AuInBi in P63mc / r2SCAN / cell volume (Z = 2) 160.5 Å³
Cs<sub>2</sub>HgF<sub>6</sub> in No. 225 / SevenNet-0 (machine-learned potential) / cell volume 833.5 Å³ / number of atoms in the cell 36
RbCu<sub>2</sub>I<sub>3</sub> in No. 63 / r2SCAN+rVV10 / cell volume (24 atoms) 793.4 Å³ / volume per atom 33.06 Å³
Sr2MgBN3 in P4/mmm / rSCAN / cell volume 111.1 Å³ / number of formula units Z 1
ordered CsSn<sub>0.5</sub>Ge<sub>0.5</sub>Br<sub>3</sub> in No. 160 / r2SCAN+rVV10 / cell volume (hexagonal axes) 2174 Å³ / number of atoms in the cell 60
CaHfO<sub>2</sub>F<sub>2</sub> in No. 160 / SevenNet-0+D3(BJ) (machine-learned potential) / cell volume (hexagonal axes, 18 atoms) 220.2 Å³
CuAsO<sub>2</sub> in No. 2 / rVV10 / cell volume (Z = 2) 117.9 Å³
AlBP<sub>2</sub> in No. 156 / PBEsol+D3(BJ) / cell volume 61.73 Å³ / number of formula units Z 1
RuCoNi<sub>2</sub>Si<sub>8</sub> in No. 166 / MACE-MPA-0 (machine-learned potential) / cell volume (hexagonal axes, Z = 3) 494.0 Å³
YGaO<sub>3</sub> in No. 167 / LDA / cell volume (hexagonal axes) 320.5 Å³ / number of formula units Z 6 / volume per atom 10.68 Å³
Na<sub>2</sub>SO<sub>3</sub> in No. 147 / PBE0 / cell volume 159.1 Å³ / number of atoms in the cell 12
L10 MnGa in P4/mmm / r2SCAN / cell volume (Z = 1) 28.24 Å³ / volume per atom 14.12 Å³